DFT results

Task: estimate the r2SCAN+rVV10 result for C30H18N4 (P-1).
Answer: me* at 6° from a 1.5 mₑ and effective electron mass at 17° to the [111] direction 9.1 mₑ

Q: What does r²SCAN give for SrFeN3 (Cmcm) (remark: elastically unstable)?
A: The C44 is 41.4 GPa, the C55 is 6.0 GPa and the C66 is -2.7 GPa.

Q: What does r²SCAN give for SrCu2S2 (Pnma)?
A: The mean LO phonon frequency ωLO is 28 meV.

Q: What does Eliashberg theory (on r2SCAN's linear response, with PBEsol's spin-orbit correction) give for A15 Nb3Te?
A: The Sommerfeld coefficient γ (r2SCAN, SOC-corrected where applicable) is 7.82 mJ/(mol K²), the anisotropic Migdal–Eliashberg critical temperature Tc (r²SCAN, SOC-corrected where applicable) is 3.9 K, the electron-phonon coupling constant λ is 0.63, the r2SCAN superconducting transition temperature from isotropic Eliashberg theory including any spin-orbit correction is 3.8 K, the r2SCAN Fermi-surface spread of the superconducting gap Δk, including any spin-orbit correction is 31 % and the clean-limit λL (r2SCAN, SOC-corrected where applicable) is 56 nm.